First-principles data

r2SCAN+rVV10 run on La5CuBi3 (space group P63/mcm) finished: largest local moment = 0.31 Bohr magnetons, magnetic polarization J = 0.11 T, absolute value of the spin polarization at EF = 4 %, ferromagnetic stabilization energy relative to the lowest competing magnetic order = 10 meV per magnetic atom
r²SCAN run on BaNd2CoS5 (space group I4/mcm) (remark: 4f moments left out; the magnetic order is undecided) finished: largest local moment = 2.29 Bohr magnetons, magnetic polarization J = 0.17 T